Computed values

compound	space group	method	remark	result
Ag₄In₅Sr₂	Immm	r2SCAN	-	volume of the conventional unit cell 536.8 Å³; number of atoms in the cell 22; volume per atom 24.40 Å³
Mg2SiO4	Fd-3m	rigid-ion Morse (force field)	-	volume of the conventional unit cell (Z = 8) 542.0 Å³
BaScTe₃	C2/m	optB88-vdW	doubtful: it relaxed to a cell whose proportions differ from the given one's by over 8%	volume of the conventional unit cell 767.0 Å³; number of atoms in the cell 20
PdAs2	Pa-3	r2SCAN	-	volume of the conventional unit cell 218.9 Å³; number of atoms in the cell 12
Ba₄Nb₁₄O₂₃	Cmmm	r2SCAN	-	volume of the conventional unit cell (82 atoms) 1079 Å³
BaCu2S2	I4/mmm	r2SCAN+rVV10	-	volume of the conventional unit cell 187.9 Å³; number of atoms in the cell 10; volume per atom 18.79 Å³
Ti3Se	I-4	r2SCAN+SOC	-	volume of the conventional unit cell (32 atoms) 519.5 Å³
As₂Ga₂OSr	R3m	r2SCANh	-	volume of the conventional unit cell (hexagonal axes, Z = 6) 766.8 Å³
O₅Pb₂W	C2/m	r2SCAN	-	volume of the conventional unit cell 564.8 Å³; number of atoms in the cell 32
N₆Zn	C2	r2SCAN	-	volume of the conventional unit cell (Z = 4) 390.3 Å³
La4In2O	I4/mmm	HSE06	-	volume of the conventional unit cell 423.5 Å³; number of atoms in the cell 14; volume per atom 30.25 Å³
CsRbTe₃	Cmc2₁	MS2	-	volume of the conventional unit cell (Z = 4) 869.5 Å³; volume per atom 43.47 Å³
O₇Ti₂Y₂	C2/m	r2SCAN	-	volume of the conventional unit cell (22 atoms) 324.3 Å³
AgC₂N₃	Cmcm	r2SCAN+D3(BJ)	-	volume of the conventional unit cell 323.0 Å³; number of formula units Z 4
SSe₄Zn₅	I-4m2	r2SCAN	-	volume of the conventional unit cell 441.4 Å³; number of formula units Z 2
NiPt	R-3m	optB86b-vdW	-	volume of the conventional unit cell (hexagonal axes, 6 atoms) 79.92 Å³
Al₁₂Ta₃W	Immm	r2SCAN	-	volume of the conventional unit cell (32 atoms) 493.2 Å³
Ga₄IrLiRh	P4/mmm	r2SCAN	-	volume of the conventional unit cell (Z = 1) 105.1 Å³
FeMnRu₄Ti₂	I4/mmm	PBEsol	-	volume of the conventional unit cell (Z = 2) 214.1 Å³; volume per atom 13.38 Å³
Ca₂CuSb	I4/mmm	PBEsol	-	volume of the conventional unit cell (Z = 2) 197.1 Å³; volume per atom 24.64 Å³
Li₅Mn₃Sb₄	P-43m	r2SCAN	-	volume of the conventional unit cell (12 atoms) 271.0 Å³
GeTe₄Y₂	I-4m2	PET-OMat-S (machine-learned potential)	-	volume of the conventional unit cell (Z = 2) 459.3 Å³
ZnCdS2	P-4m2	LDA	-	volume of the conventional unit cell 84.83 Å³; number of atoms in the cell 4
Li	Im-3m	r2SCAN+D3	-	volume of the conventional unit cell (2 atoms) 40.10 Å³